{"formula": "SrBi2O6", "sg": "P-31m", "case": "(0001) surface", "xc": "r2SCAN", "remark": "perhaps lowered by a distortion", "surface energy γ [J/m^2]": 1.48}
{"formula": "Ti2O(PO4)2·2H2O", "sg": "P-1", "xc": "r2SCAN", "elastic stiffness C45 [GPa]": -6.0, "elastic stiffness C46 [GPa]": -3.9, "elastic stiffness C56 [GPa]": -8.1}
{"formula": "MgAl2O4(110) (Fd-3m) on a Si3N4(10-10) (P31c) substrate", "xc": "r2SCAN+rVV10 with HSE06 band edges", "valence band offset ΔEv (positive if lower in Si3N4) [eV]": -1.70, "conduction band offset ΔEc (positive if lower in Si3N4) [eV]": -0.57}
{"formula": "Ta5W4Ru(110) surface", "sg": "P4/mmm", "case": "6.8 Å thin film", "xc": "r2SCAN+SOC", "remark": "doubtful: it includes the strain energy of another functional's geometry", "surface energy γ [J/m^2]": 3.19}
{"formula": "SiO2(001) (I-42d) deposited on Ge(111) (Fd-3m)", "xc": "r2SCAN+rVV10", "minimum interfacial distance [Å]": 1.80}
{"formula": "TaZn3(111) surface", "sg": "Pm-3m", "xc": "r2SCAN", "E_ads(H) from r2SCAN [eV]": -0.69, "OH adsorption energy (r2SCAN) [eV]": -1.628, "E_ads(H) − E_ads(OH) (r²SCAN) [eV]": 0.94}
{"formula": "CdAl4P4Se", "sg": "R3m", "case": "neutral point defect V_Se, under selenium-rich conditions", "xc": "r2SCAN", "ΔEf [eV]": 2.21}
{"formula": "CaY2S4", "sg": "Pnma", "case": "point defect H_i", "xc": "DD-RSH-CAM", "ε(+/−) − Ev [eV]": 2.29, "Ec − ε(+/−) [eV]": 0.69}
{"formula": "SmPtP", "sg": "P-6m2", "xc": "r2SCAN", "remark": "metallic, and in good metals electrons carry most of the heat", "electronic thermal conductivity κe at 300 K estimated using the Wiedemann-Franz law [W/(m·K)]": 20, "Pugh's ratio B/G": 2.51, "longitudinal elastic wave velocity (vl) [km s⁻¹]": 4.42, "vt [km s⁻¹]": 2.25, "Debye-averaged speed of sound [km s⁻¹]": 2.52, "θD [K]": 278, "amorphous limit of the lattice thermal conductivity [W/(m·K)]": 0.68}
{"formula": "SrAg2Te2", "sg": "Pnma", "xc": "r2SCAN+rVV10", "b-axis electron effective mass [mₑ]": 0.19, "electron effective mass along the a axis [mₑ]": 0.48, "electron effective mass me* along the c direction [mₑ]": 0.69}
{"formula": "MgEr contact to ZnO(0001)", "xc": "r2SCAN with HSE06 band edges", "remark": "this method failed its lab check; 4f levels left out", "electron barrier height [eV]": 0.29, "hole barrier height [eV]": 2.21}
{"formula": "CaBi2O4", "sg": "C2/m", "case": "point defect F_O, 4i, frac. coords. 0.37 0 0.04, growth conditions minimizing the defect's E_form", "xc": "r2SCAN with HSE06 band edges", "remark": "further charges may be stable", "E_f(q = +1, EF = E_VBM) [eV]": -1.63, "E_f(q = -1, EF = E_VBM) [eV]": 4.29}
{"formula": "PtSi(101) (Pnma) deposited on ZrSe3(001) (P21/m)", "xc": "r2SCAN+rVV10", "remark": "this method failed a lab check: work of separation", "work of separation [J/m^2]": 0.96}
{"formula": "Ga7Te10", "sg": "R32", "xc": "r2SCAN+rVV10 and r2SCAN", "Fröhlich coupling constant α for holes": 1.07, "h⁺ polaron binding energy [meV]": 22, "h⁺ polaron eff. mass [mₑ]": 2.6, "average ħω_LO [meV]": 20}
{"formula": "CsLuCdTe3", "sg": "Cmcm", "xc": "r2SCAN+rVV10", "lattice thermal conductivity κa at 300 K from r2SCAN BTE calculations [W/(m·K)]": 1.65, "κL along b at 300 K (r2SCAN, phonon BTE) [W/(m·K)]": 0.47, "lattice thermal conductivity along the c axis at 300 K (BTE, r2SCAN) [W/(m·K)]": 1.19, "mean free path above which phonons carry half of the heat at 300 K (Boltzmann transport, r²SCAN) [nm]": 16.0, "Tr(κL)/3 of the isotopically pure material at 300 K (BTE, r2SCAN functional) [W/(m·K)]": 1.11, "relative weight of four-phonon processes in the scattering of heat-conducting phonons at 300 K (r2SCAN Boltzmann transport) [%]": 12.7}
{"formula": "RbLaS2(10-14) (R-3m) on a MoTe2(0001) (P63/mmc) substrate", "xc": "r2SCAN+rVV10 with HSE06 band edges", "valence band offset ΔEv (positive if lower in MoTe2) [eV]": -0.500, "conduction band offset ΔEc (positive if lower in MoTe2) [eV]": 1.72}